Simulation summary

r2SCAN+D3(BJ) predicts that In2Te5 [C2/m] (+1.5% uniaxial strain along [010]) has a lowest zone-center optical phonon frequency (negative if imaginary) of 24.38 1/cm. HISS gives the yttrium gallium hydride YGaH<sub>6</sub> [R-3m] (+2% biaxial strain in the (0001) plane, other dimensions held) a lowest zone-center optical phonon frequency (negative if imaginary) of -721.0 1/cm. r2SCAN predicts that the V-Pt compound V<sub>5</sub>Pt [C2/m] (on the lattice of Ta5Pt) has a lowest zone-center optical phonon frequency (negative if imaginary) of 61.47 1/cm. PBEsol gives SrNaSeCl [R3m] a lowest zone-center optical phonon frequency (negative if imaginary) of 101.7 1/cm, a mean high-frequency relative permittivity of 3.811, an orientation-averaged phonon thermal conductivity at room temperature of 2.005 W m-1 K-1, a lattice thermal conductivity perpendicular to the c axis at room temperature of 2.443 W m-1 K-1, a κ<sub>L</sub>,c(300 K) of 1.130 W m-1 K-1 and a mean κ<sub>lat</sub> of the monoisotopic crystal at room temperature of 2.016 W m-1 K-1.